compound & symmetry & theory & remark & result \\
\hline
tetragonal C$_2$Sr & - & PET-MAD (a learned potential that was trained on r2SCAN), at its own relaxed structure and not DFT's & - & cell volume (6 atoms) 114.7 Å³ \\
KGaH4 & F-43m & vdW-DF-cx & - & cell volume 388.6 Å³; number of atoms in the cell 24 \\
TiAl & Fd-3m & r2SCAN meta-GGA & - & cell volume (16 atoms) 261.7 Å³ \\
CuNbPd$_2$ & P4/mmm, No. 123 & PET-OMat-S (machine-learned potential) & - & cell volume (Z = 1) 61.08 Å³; volume per atom 15.27 Å³ \\
Co$_2$CuTa & P4/mmm, No. 123 & r2SCAN meta-GGA & - & cell volume (4 atoms) 48.18 Å³ \\
Pr2Mn2In & Cmce & DFT (PBE) & - & cell volume (Z = 4) 495.8 Å³; volume per atom 24.79 Å³ \\
Se$_3$W & P$\bar{4}$2$_1$m, No. 113 & PET-MAD-S 1.6 (machine-learned potential) & doubtful & cell volume 619.7 Å³; number of atoms in the cell 16; volume per atom 38.73 Å³ \\
AgInS$_2$ & R$\bar{3}$m, No. 166 & r2SCAN meta-GGA & - & cell volume (hexagonal axes, Z = 3) 239.3 Å³ \\
K$_2$Se$_5$ & C2/m, No. 12 & HSE06 hybrid DFT & - & cell volume (14 atoms) 416.1 Å³; volume per atom 29.72 Å³ \\
HfZrC2 & R-3m & MACE-MPA-0 (machine-learned potential) & - & cell volume (hexagonal axes, 24 atoms) 309.7 Å³; volume per atom 12.90 Å³ \\
CoSbO2(PO4) & P1 & r2SCAN+U+rVV10 & - & cell volume (Z = 2) 202.7 Å³ \\
Ca$_5$Pd$_4$Rh & P4/mmm, No. 123 & SevenNet-0 (machine-learned potential) & - & cell volume 217.3 Å³; number of formula units Z 1 \\